Simulation summary

Formula & Symmetry & Functional & Result \\
\hline
trigonal Fe7Ni2 & P-3m1 & r²SCAN & unit-cell volume 104.4 Å³; number of atoms in the cell 9; volume per atom 11.60 Å³ \\
trigonal AgAl6Cu3 & P3m1 & SevenNet-0 (machine-learned potential) & unit-cell volume (Z = 1) 157.5 Å³ \\
triclinic MoO6W & P1 & r2SCAN+U & unit-cell volume 212.8 Å³; number of formula units Z 2 \\
HfZr3Ni4Sn4 & P-43m & LDA & unit-cell volume 217.1 Å³; number of formula units Z 1 \\
orthorhombic V2W & Fmmm & GGA-PBEsol & unit-cell volume 165.5 Å³; number of formula units Z 4 \\
hexagonal Fe2Pd & P63/mmc & GGA-PBEsol & unit-cell volume (6 atoms) 77.53 Å³ \\
LaAl & P21/m & LDA & unit-cell volume 109.9 Å³; number of formula units Z 2 \\
tetragonal InPt2Sc2 & P4/mbm & r²SCAN & unit-cell volume (Z = 2) 190.3 Å³; volume per atom 19.03 Å³ \\
orthorhombic CeSi & Pnma & HSE06+D3 & unit-cell volume (8 atoms) 187.1 Å³ \\
rhombohedral PbTe2Zn & R-3m & SevenNet-0 (machine-learned potential) & unit-cell volume (hexagonal axes, Z = 3) 352.6 Å³ \\
rhombohedral Cu7In6 & R-3m & GGA-PBEsol & unit-cell volume (hexagonal axes, 39 atoms) 633.4 Å³ \\
Sc3SeS2 & Cmcm & r2SCAN-L & unit-cell volume 451.8 Å³; number of formula units Z 4 \\
cubic Ag3HfTe4 & P-43m & r2SCAN+rVV10 & unit-cell volume (Z = 1) 252.8 Å³ \\
Li4Mg12ZrAl12 & I-43m & r²SCAN & unit-cell volume (58 atoms) 1102 Å³; volume per atom 19.00 Å³ \\
orthorhombic AgCdSe2Tl & Pmc21 & r2SCAN+rVV10 & unit-cell volume 518.4 Å³; number of formula units Z 4; volume per atom 25.92 Å³ \\
luberoite (Pt5Se4) & - & GFN1-xTB (tight binding) & unit-cell volume (18 atoms) 352.6 Å³; volume per atom 19.59 Å³ \\